First-principles data

We ran harmonic phonons in HSE06 (as a correction to r²SCAN's, with PBEsol+U's Born charges) on GaCrO3 [R-3] (element: Ga) and found that its first phononic band gap edge ratio ω_top/ω_bottom from HSE06 (1 when there is no gap) is 1, its HSE06 zero-point energy is 76.5 meV/atom, its lattice vibrational entropy at 298 K from HSE06 harmonic phonons is 73.5 J/(mol K), its heat capacity at 298 K in the harmonic approximation (HSE06) is 89.5 J/(mol K), its mean vibration frequency ⟨ω⟩ of gallium atoms at the HSE06 level is 235 cm-1 and its ⟨F⟩_Ga (HSE06) is 277.8 N/m.
When Ca2Ti3O8 [C2/m] (element: Ti) is calculated with r²SCAN, harmonic, at constant volume, the r²SCAN-calculated harmonic lattice heat capacity C_v at 298 K is 244 J/(mol K).
When Zr6RuSi2 [P-62m] is calculated with PBEsol+DMFT, the Sommerfeld constant is 24.705 mJ/(mol K²).
We ran DFT-r2SCAN on CaMgSe2 [R-3m] and found that its 50 K vibrational entropy is 11.6 J/(mol K), its 100 K vibrational entropy is 44.4 J/(mol K), its 200 K vibrational entropy is 99.2 J/(mol K), its 298 K vibrational entropy is 136.0 J/(mol K), its 600 K vibrational entropy is 203.6 J/(mol K) and its 1000 K vibrational entropy is 254.4 J/(mol K).
When pyrite-type copper ditelluride (CuTe2) is calculated with DFT-r2SCAN, the constant-volume heat capacity (Cv, 50 K) is 42.0 J/(mol K), the constant-volume heat capacity (Cv, 100 K) is 63.3 J/(mol K), the constant-volume heat capacity (Cv, 200 K) is 71.7 J/(mol K), the constant-volume heat capacity (Cv, 298 K) is 73.5 J/(mol K), the constant-volume heat capacity (Cv, 600 K) is 74.4 J/(mol K) and the constant-volume heat capacity (Cv, 1000 K) is 74.7 J/(mol K).
We ran r²SCAN, harmonic, at constant volume on ZnPt3O6 [Cmmm] (element: Zn) and found that its r²SCAN-calculated harmonic lattice heat capacity C_v at 298 K is 182 J/(mol K).
When TaMoRhPt [Pmmm] is calculated with PET-OMAD-S (machine-learned potential), the lowest q = 0 optical phonon frequency ν_opt (minus sign if imaginary) is 119.3 cm-1, the mean linear expansion coefficient α at room temperature is 6.413 ppm/°C, the Grüneisen parameter at room temperature is 2.114, the molar heat capacity at constant pressure and 300 K is 96.16 J/(mol K) and the entropy S at T = 298.15 K is 136.16 J/(mol K).
When Y2Mn3RuGe4 [P-4m2] is calculated with DFT-r2SCAN, the E_hull is 0.0 meV/atom, the E_coh is 4.61 eV/atom, the electronic DOS g(E_F) is 0.31 per eV per atom, the unrenormalized Sommerfeld coefficient γ_0 is 7.2 mJ/(mol K²) and the density is 6.88 g/cm3.